Task: estimate the DFT-r2SCAN result for Cd2Li4Sn (R-3m).
Answer: imaginary part of the interband dielectric function at 0.5 eV 11, imaginary part of the interband dielectric function at 0.75 eV 35, imaginary part of the interband dielectric function at 1 eV 29, imaginary part of the interband dielectric function at 1.25 eV 25, imaginary part of the interband dielectric function at 1.5 eV 21 and imaginary part of the interband dielectric function at 2 eV 11

Task: estimate the TM result for AsLaSSr (R3m).
Answer: heat of formation -1.87 eV per atom

Q: What does DFT-r2SCAN give for F6KLiTc (P-31c)?
A: The shortest Tc–F bond length is 1.94 Å, the shortest Li–F bond length is 2.04 Å and the shortest K–F bond length is 2.64 Å.

Q: What does DFT-r2SCAN give for Ba2CuGa3 (Pmm2)?
A: The number of electrons in occupied 4p states per Ga atom is 2.6 and the normalized first moment of the occupied Ga 4p projected density of states about E_F is -1.90 eV.

Task: estimate the DFT-r2SCAN result for strontium nitrate (Sr(NO3)2) (Pa-3).
Answer: electron Fröhlich parameter α_e 17.6, Fröhlich polaron coupling constant for holes 13.8 and mean polar LO phonon energy 36 meV

Task: estimate the r2SCAN+rVV10 result for iron(110) [Im-3m] on top of MgAg(110) [Pm-3m].
Answer: work of interfacial separation 2.99 J m-2, minimum distance across the interface d_min 2.69 Å and contact potential difference 0.87 eV

Q: What does DFT-r2SCAN give for CuLaO3 (R-3c)?
A: The shear modulus G is 69 GPa and the Young's modulus is 184 GPa.

Q: What does r2SCAN with HSE06 band edges give for Li(Mg) in ringwoodite (magnesium orthosilicate) (in the growth that favours it most) (remark: further charges may be stable)?
A: The E_f(q = 0, E_F = E_VBM) is 1.53 eV and the E_f(q = -1, E_F = E_VBM) is 3.40 eV.